formula  space group  functional  energy above hull [meV/atom]  cohesive energy [eV/atom]  states at Fermi level [per eV per atom]  unenhanced Sommerfeld coefficient [mJ/(mol K²)]  density [g/cm³]  formation energy with spin-orbit coupling [eV/atom]
K₃PuZr₂Te₆  #12  r²SCAN+rVV10  12  4.05  0.34  9.6  5.49  -1.242
Sc₄Hf₂Sn₃N₃  #15  r²SCAN  58  5.74  0.33  9.2  7.69  -1.322
Zr₃AuIn₂  #123  r²SCAN  13  4.69  0.65  9.18  9.19  -0.492
Ir₂Ge₃  #167  r²SCAN  79  5.42  0.61  7.20  11.11  -0.230